{"compound": "TaWGe₂Si₂", "space_group": "Amm2, No. 38", "method": "PET-OMat-S (machine-learned potential)", "remark": "without LO-TO splitting", "maximum zone-center phonon frequency (no LO-TO splitting) [cm^-1]": 337}
{"compound": "Sr2IrO5", "space_group": "Pna21", "method": "r2SCAN+rVV10", "maximum on-site magnetic moment [μ_B]": 1.04, "Js [T]": 0.00, "magnetic energy difference ΔE = E_other − EFM (lowest-energy other order) [meV per magnetic atom]": -36}
{"compound": "Co-Rh-Pt compound Co₃Rh₃Pt₂", "space_group": "Pmmm, No. 47", "method": "DFT-r2SCAN", "Fermi-level density of states [per eV per atom]": 0.90}
{"compound": "SnP₂S₆", "space_group": "R3, No. 146", "method": "r2SCAN+rVV10", "second-order elastic constant C11 [GPa]": 86.8, "second-order elastic constant C12 [GPa]": 20.4, "second-order elastic constant C13 [GPa]": 2.3, "second-order elastic constant C33 [GPa]": 31.9, "second-order elastic constant C44 [GPa]": 7.3, "second-order elastic constant C14 [GPa]": -0.4}
{"compound": "NH4PbCl3", "space_group": "R3", "method": "DFT-r2SCAN", "EFG Vzz (Cl) [×10²¹ V/m²]": 7.60, "(Vxx − Vyy)/Vzz at the Cl site": 0.55, "unsigned quadrupole coupling constant (QCC) of Cl [MHz]": 15.0, "highest zero-field quadrupole resonance frequency of the Cl nuclei [MHz]": 7.87}
{"compound": "manganese zirconium vanadium oxide MnZrV₂O₆", "space_group": "P1, No. 1", "method": "r2SCAN+U", "per-atom electron population of the occupied Mn(3d) states": 5.2, "Mn 3d-band center vs. VBM (occupied states) [eV]": -2.99, "per-atom electron population of the occupied Zr(4d) states": 1.8, "Zr 4d-band center vs. VBM (occupied states) [eV]": -5.25, "per-atom electron population of the occupied V(3d) states": 3.1, "V 3d-band center vs. VBM (occupied states) [eV]": -2.52}
{"compound": "zinc tin phosphide ZnSnP₂", "space_group": "P4̄m2, No. 115", "method": "DFT-HSE06", "calculated Eg [eV]": 1.3, "observed": "ZnSnP2 (chalcopyrite, I-42d): band gap 1.45 eV (300 K, direct, undoped)"}
{"compound": "Ca-Y-Rh compound CaYRh₂", "space_group": "Fm3̄m, No. 225", "method": "DFT-r2SCAN", "reflectance at 450 nm [%]": 35, "reflectance at 550 nm [%]": 51, "reflectance at 633 nm [%]": 58, "reflectance at 650 nm [%]": 60}
{"compound": "Ba2PaVO6", "space_group": "Fm-3m", "method": "DFT-r2SCAN", "EFG Vzz (Ba) [×10²¹ V/m²]": 1.21, "(Vxx − Vyy)/Vzz at the Ba site": 0.00, "unsigned quadrupole coupling constant (QCC) of Ba [MHz]": 6.91, "highest zero-field quadrupole resonance frequency of the Ba nuclei [MHz]": 3.45, "EFG Vzz (V) [×10²¹ V/m²]": -7.41, "(Vxx − Vyy)/Vzz at the V site": 0.00}
{"compound": "ordered ZnTe₀.₁₂₅Se₀.₈₇₅", "space_group": "F4̄3m, No. 216", "system": "at T = 300 K", "method": "DFT-r2SCAN", "cubic anharmonic force as a percentage of the harmonic force at classical thermal displacements": 21, "Γ_4ph as a percentage of Γ_total for heat-carrying phonons": 14}
{"compound": "scandium gallium nitride Sc₆Ga₂N", "space_group": "Fm3̄m, No. 225", "method": "DFT-r2SCAN", "volume [Å³/atom]": 19}
{"compound": "scandium zirconium oxide Sc₃ZrO₆", "space_group": "P2₁/m, No. 11", "method": "DFT-r2SCAN", "volume [Å³/atom]": 11}
{"compound": "MnCs₄Sb₂Br₁₂", "space_group": "R3̄m, No. 166", "method": "r2SCAN+U+rVV10", "m* of holes parallel to the (001) plane [m₀]": 0.98, "hole effective mass along the c axis [m₀]": 11}
{"compound": "barium neodymium zinc oxide BaNd₂ZnO₅", "space_group": "I4/mcm, No. 140", "method": "DFT-r2SCAN", "energy spacing of the two uppermost valence bands [eV]": 0.00}
{"compound": "alpha-VNaO₃", "system": "at T = 300 K", "method": "DFT-r2SCAN", "median velocity of phonons carrying heat along the worst-conducting direction [km s⁻¹]": 1.7}
{"compound": "Sn₂GaPt₂RhY₃", "space_group": "Amm2, No. 38", "method": "DFT-r2SCAN", "remark": "metallic, and in good metals electrons carry most of the heat", "Pugh's ductility index (B/G)": 2.43, "longitudinal wave velocity [km s⁻¹]": 4.37, "transverse speed of sound [km s⁻¹]": 2.26, "average acoustic velocity [km s⁻¹]": 2.53, "Debye temperature TD [K]": 274, "minimum lattice contribution to the thermal conductivity [W/m-K]": 0.66}